the study of a defect (r2SCAN+rVV10, along one configuration coordinate) predicts that a P_S center in Hg2SiS4 (I-4, no. 82) has a room-temperature width of the acceptor's emission band of 0.42 eV and a defect's Huang-Rhys factor of 21.7.